First-principles data

1. TaVRh2 (P4/mmm): r2SCAN meta-GGA electrons per atom (filled shells, Ta 5d) 3.9, band centre from the Fermi level (filled shells, Ta 5d) -2.65 eV, electrons per atom (filled shells, V 3d) 3.8, band centre from the Fermi level (filled shells, V 3d) -2.33 eV, electrons per atom (filled shells, Rh 4d) 8.2, band centre from the Fermi level (filled shells, Rh 4d) -3.35 eV